crystal & space group & functional & result \\
\hline
tetragonal Li$_2$CaH$_4$ & I4$_1$/amd & DFT-r2SCAN & m$_h$ (∥ ab) 0.92 m_0; effective hole mass along the crystallographic c axis 11 m_0 \\
monoclinic Na$_2$PuSn$_3$Se$_6$ & C2/m & r2SCAN+rVV10 & hole effective mass along a direction 15° from [101] 0.51 m_0; hole effective mass along a direction 15° from [10−1] 0.86 m_0; m$_h$* (∥ b) 3.3 m_0 \\
orthorhombic Sr$_2$(AsO$_4$)Br & Pbcm & DFT-r2SCAN & m$_h$* (∥ b) 0.64 m_0; effective hole mass along the crystallographic c axis 49 m_0 \\
tetragonal FrNa$_2$TaSe$_4$ & I-42m & r2SCAN+rVV10 & m$_h$ (∥ ab) 1.9 m_0; effective hole mass along the crystallographic c axis 2.5 m_0 \\
Sr3YCoO6 & R-3c & r2SCAN+U & m$_h$ (∥ ab) 2.8 m_0; effective hole mass along the crystallographic c axis 2.8 m_0 \\
triclinic C$_2$H$_8$N$_8$O$_6$ & P-1 & r2SCAN+rVV10 & hole effective mass at 14° from the normal to the bc plane 1.1 m_0; hole effective mass at 14° from the b axis 2.6 m_0 \\
tetragonal Ta$_2$Ir$_2$GaSb & I-42d & DFT-r2SCAN & m$_h$ (∥ ab) 0.56 m_0; effective hole mass along the crystallographic c axis 1.2 m_0 \\
NaTl3Cl6 & P21/c & r2SCAN+rVV10 & m$_h$ at 3° to the (001) plane normal 1.4 m_0; m$_h$* (∥ b) 2.8 m_0; hole effective mass at 3° from the a axis 5.6 m_0 \\
Cd2ZnO3 & Imm2 & DFT-r2SCAN & m$_h$* (∥ b) 1.4 m_0; effective hole mass along the crystallographic c axis 1.7 m_0; hole effective mass along the a axis 2.3 m_0 \\
rhombohedral MgNpCl$_6$ & R-3 & r2SCAN+rVV10 & m$_h$ (∥ ab) 18 m_0; effective hole mass along the crystallographic c axis 7.9 m_0 \\
CsYCuCl5 & C2/c & r2SCAN+rVV10 & m$_h$* (∥ b) 5.5 m_0; hole effective mass at 6° from the a axis 9.9 m_0; m$_h$ at 6° to the (001) plane normal 32 m_0 \\
monoclinic V$_3$AsO$_9$ & Cc & DFT-r2SCAN & m$_h$* (2° from c) 2.0 m_0; m$_h$* (∥ b) 3.9 m_0; hole effective mass at 2° from the normal to the bc plane 32 m_0 \\